With DFT-r2SCAN, we obtain for the (201) face of orthorhombic B1 O5 V3 (space group #18) (remark: on (201), next to V) an energy of H2's fragments side by side in r2SCAN of -1.75 eV.